{"formula": "YFeGa", "sg": "P4/nmm", "case": "-2% biaxial strain in the (110) plane", "xc": "PBEsol+DMFT", "electronic heat capacity coefficient γ [mJ/(mol K²)]": 5.001}
{"formula": "MoB", "sg": "I41/amd", "case": "+2.25% shear strain between [110] and [001]", "expt.": "unstrained MoB (phase not stated): Sommerfeld coefficient 2.32 mJ/(mol K²)", "xc": "PBEsol+DMFT", "electronic heat capacity coefficient γ [mJ/(mol K²)]": 1.686}